compound, symmetry, method, result
CdCl6CrCs2, #139, r2SCAN+U+rVV10, m_e* in the ab plane 0.83 m_0; electron mass parallel to the c-axis 0.52 m_0
CaNNbO2, #26, DFT (r2SCAN), m_e*[100] 1.5 m_0; electron mass parallel to the c-axis 1.6 m_0; electron effective mass along the b axis 1.7 m_0
MgCrO4·5H2O, #2, r2SCAN+rVV10, electron effective mass at 3° from the a axis 9.8 m_0
Ag3CN3O6S, #2, DFT (r2SCAN), electron effective mass m_e* at 8° from the (001) normal 0.89 m_0; electron effective mass at 10° from the b axis 1.1 m_0; electron effective mass at 9° from the normal to the bc plane 3.9 m_0
Al2LiN4P, #121, DFT (r2SCAN), m_e* in the ab plane 0.41 m_0; electron mass parallel to the c-axis 0.40 m_0
C20H12Cl2N2, #2, r2SCAN+rVV10, electron effective mass at 10° from the a axis 7.7 m_0
C12H16Cl2N2Si, P-1, r2SCAN+rVV10, m_e* (10° from [10−1]) 4.2 m_0; electron effective mass at 10° from the normal to the ac plane 22 m_0; electron effective mass at 21° from the a axis 39 m_0
CsPmSnS3, P21/m, r2SCAN+rVV10, electron effective mass along the b axis 0.20 m_0; electron effective mass at 10° from the a axis 2.7 m_0; electron effective mass m_e* at 10° from the (001) normal 3.1 m_0